Simulation summary

DFT-r2SCAN predicts that orthorhombic Ba2SrSc in Pmmm has a cell volume V of 189.8 Å³ and a number of formula units Z of 1.

DFT-r2SCAN predicts that monoclinic HfTiZr2O2 in Pm has a cell volume V (6 atoms) of 89.56 Å³ and a volume per atom of 14.93 Å³.

vdW-DF2 predicts that trigonal Li3ScAs2 in P-3m1 has a cell volume V of 102.3 Å³ and a number of atoms in the cell of 6.

SevenNet-0 (machine-learned potential) predicts that monoclinic Pt7NiGe2Si6 in Pm has a cell volume V (16 atoms) of 246.2 Å³.

TM predicts that cubic PbZn3S4 in P-43m has a cell volume V (8 atoms) of 181.8 Å³.

revTPSS gives zinc blende SiGe a cell volume V of 172.3 Å³ and a number of atoms in the cell of 8.

r²SCAN+U gives NaVF3 in Cc a cell volume V of 531.6 Å³ and a number of atoms in the cell of 40.

DFT-PBEsol gives cubic SrB6 in Pm-3m a cell volume V (7 atoms) of 72.79 Å³.

DFT-r2SCAN predicts that rhombohedral RhCoPt2 in R-3m (remark: doubtful) has a cell volume V (hexagonal axes) of 168.7 Å³ and a number of atoms in the cell of 12.

r²SCANh gives AgAuGa2S4 in Pbam a cell volume V of 352.6 Å³, a number of atoms in the cell of 16 and a volume per atom of 22.04 Å³.

PET-MAD-S 1.6+D3(BJ) (machine-learned potential) predicts that monoclinic SnPtS4 in P2/m has a cell volume V (6 atoms) of 124.3 Å³ and a volume per atom of 20.72 Å³.

r²SCAN+rVV10 predicts that monoclinic Sr6S5Se in C2/m has a cell volume V (Z = 2) of 665.7 Å³.

SevenNet-l3i5 (machine-learned potential) predicts that monoclinic NbAs2 in C2/m has a cell volume V of 221.9 Å³ and a number of formula units Z of 4.

DFT-PBEsol gives rhombohedral Ag3Au3Sb2 in R3m a cell volume V (hexagonal axes) of 455.4 Å³, a number of atoms in the cell of 24 and a volume per atom of 18.98 Å³.

DFT (LDA) gives hexagonal Hf3Zr in P-6m2 a cell volume V (4 atoms) of 84.40 Å³.

DFT-PBEsol gives hexagonal Ru9Pt in P-6m2 a cell volume V (10 atoms) of 134.8 Å³ and a volume per atom of 13.48 Å³.